Calculated properties

With r2SCAN, we obtain for Rb$_{4}$O$_{8}$ICl$_{3}$ (Imm2) (-1% [010] uniaxial strain) a longest distance from O to its first shell of neighbours of 1.869 Å and a mean transverse strain of 0.220 %.

Calculations on BaAs$_{2}$O$_{6}$ (C2/c) (-0.75% [001] uniaxial strain) with HSE06 yield a longest distance from O to its first shell of neighbours of 1.883 Å and a mean transverse strain of 0.249 %.